Simulation summary

compound & space group & case & theory & remark & result & experimental value \\
\hline
Mg4Pt3AuGa2 & C2 & - & rev-vdW-DF2 & doubtful: it includes the strain energy of another functional's geometry & mixing energy relative to Mg$_{2}$Pt$_{2}$Ga and Mg$_{2}$Au$_{2}$Ga in the Immm structure -3.946 meV atom⁻¹ & - \\
hexagonal Sc$_{2}$VMoC$_{4}$ & P6$_{3}$/mmc & (0001) facet & GGA-PBEsol & - & E$_{surf}$ 2.61 J m-2 & - \\
triclinic C$_{12}$H$_{8}$F$_{2}$N$_{2}$O$_{2}$ & P$\bar{1}$ & - & r2SCAN+rVV10 & - & shortest C–C bond length 1.38 Å & - \\
CrCo2In & Fm-3m & - & PET-OMat-S (machine-learned potential) & - & mean atomic volume 13.2 Å3/atom & - \\
orthorhombic C$_{4}$H$_{7}$N$_{2}$O$_{3}$PZn & P2$_{1}$2$_{1}$2$_{1}$ & - & r2SCAN+rVV10 & - & C11 30.4 GPa; C12 19.6 GPa; C13 14.1 GPa; C22 52.5 GPa; C23 11.4 GPa; C33 22.8 GPa & - \\
orthorhombic Ca$_{2}$Rh$_{5}$B$_{4}$ & Fmmm & V$_\text{B}^{×}$, B-rich & r²SCAN & - & energy of formation 1.63 eV & - \\
orthorhombic TiPN$_{3}$ & Amm2 & at 600 K & r²SCAN & - & median group velocity of heat-carrying phonons along the direction of highest thermal conductivity 4.8 km s⁻¹; τ$_{median}$ of heat carriers along the axis of largest κ 0.99 ps & - \\
tetragonal InGaP$_{2}$(100) [zincblende (110)]/orthorhombic silver sulfate (011) interface & - & - & r2SCAN+rVV10 & - & interfacial work of separation 1.25 J m-2; shortest film–substrate distance 2.22 Å; interface dipole barrier -0.23 eV & - \\
trigonal Ge$_{2}$Sb$_{2}$Se$_{5}$ & P$\bar{3}$m1 & - & r2SCAN + SOC & The undoped crystal's own electrons and holes change the coefficient by 10 μV/K or more up to 10²⁰ per cm³ at 300 K, up to 10²⁰ at 600 K and up to 10²⁰ at 900 K, and the second set's often at heavier doping and lower temperature too. Those values, of which some even have their sign reversed, hang on the overlap, and on giving electrons and holes the same relaxation time. r2SCAN can close a real gap. HSE06 gives these bands no gap & intrinsic S$_{aa}$(300 K) 18 μV K⁻¹; intrinsic S$_{aa}$(900 K) -25 μV K⁻¹; intrinsic c-axis thermopower at room temperature -58 μV K⁻¹; intrinsic c-axis thermopower at 600 K -60 μV K⁻¹; intrinsic c-axis thermopower at 900 K -42 μV K⁻¹ & - \\
trigonal (NH$_{4}$)$_{2}$CrF$_{5}$·6H$_{2}$O & P$\bar{3}$c1 & - & r2SCAN+U+rVV10 & - & paramagnetic Curie temperature θ$_{p}$ -0.15 K & - \\
monoclinic Sc$_{6}$Zr$_{2}$O & C2/m & - & r²SCAN & - & mean atomic volume 21.4 Å3/atom & - \\
Sr6SnO8 & Fm-3m & O vacancy, site 24e at 0.21 0 0, in the growth that favours it most & r2SCAN with HSE06 band edges & further charges may be stable & formation energy with the Fermi level at midgap 0.35 eV & - \\
tetragonal KBa$_{4}$Bi$_{3}$O & I4/mcm & - & r2SCAN+rVV10 & - & Bader volume averaged over K sites 23.2 Å³; Bader volume averaged over Ba sites 31.0 Å³; Bader volume averaged over Bi sites 56.9 Å³; Bader volume averaged over O sites 19.4 Å³ & - \\
trigonal VPt$_{4}$SSe$_{9}$ & P3m1 & As$_\text{Se}$ (site 8 of 9), 1 in 27 & r2SCAN+D3(BJ) & doubtful: the cells may differ in a second way, such as a distortion that only some of them made, so their differences needn't come from the stated change & substitution energy 0.40 eV & - \\
orthorhombic Mg$_{2}$Ni$_{2}$Ir$_{11}$Cu$_{3}$Zn$_{2}$ & Pmm2 & (0 1 0) facet & r²SCAN & - & E$_{surf}$ 1.72 J m-2 & - \\
monoclinic SrSnTe$_{2}$ & Cm & - & LDA & doubtful: it includes the strain energy of another functional's geometry & ΔH$_{f}$ -0.97 eV/atom & - \\
tetragonal Ba$_{2}$SrCu$_{3}$O$_{6}$ & P4/mmm & - & r2SCAN+U & - & Fermi-level DOS projected onto Ba 5d orbitals (per eV per Ba atom) 0.055; Fermi-level DOS projected onto Sr 4d orbitals (per eV per Sr atom) 0.008; Fermi-level DOS projected onto Cu 3d orbitals (per eV per Cu atom) 0.43; Fermi-level DOS projected onto O 2p orbitals (per eV per O atom) 0.52 & - \\
rhombohedral Cd$_{3}$S$_{2}$Cl$_{2}$ & R$\bar{3}$m & - & r2SCAN+rVV10 & - & compression modulus 40 GPa & - \\
orthorhombic Cu$_{2}$ZnGeSe$_{2}$S$_{2}$ & Pmn2$_{1}$ & N$_\text{S}$, site 2a at 0 0.34 0.11, in the growth that favours it most & r2SCAN with HSE06 band edges & - & E$_{f}$(q = 0, E$_{F}$ = E$_{VBM}$) 2.91 eV; E$_{f}$(q = -1, E$_{F}$ = E$_{VBM}$) 3.01 eV & - \\
Na5HgF8 & I-4 & - & r²SCAN & - & mean atoms-in-molecules (AIM) charge on Na 0.90 e; mean atoms-in-molecules (AIM) charge on Hg 1.55 e; mean atoms-in-molecules (AIM) charge on F -0.76 e & - \\
Zn2Te3O8 & C2/c & - & r2SCAN+U, scaled to measurement & - & Mn²⁺ emission energy (r2SCAN+U) 1.69 eV & - \\
monoclinic Sc$_{7}$Mg$_{5}$ & Cm & - & r²SCAN & - & C44 27.3 GPa; C55 21.2 GPa; C66 25.4 GPa; C15 -0.8 GPa; C25 0.0 GPa; C35 -0.1 GPa & - \\
A-type Y$_{2}$O$_{3}$ & P$\bar{3}$m1 & -1.2% uniaxial strain along [1-100] & mBJ & - & theoretical lowest direct bandgap 6.106 eV & unstrained Y2O3 (cubic, Ia-3): band gap = 5.6 eV \\
orthorhombic NaScCl$_{4}$ & Pbcn & (1 1 0) facet & r²SCAN & - & E$_{surf}$ 0.12 J m-2 & - \\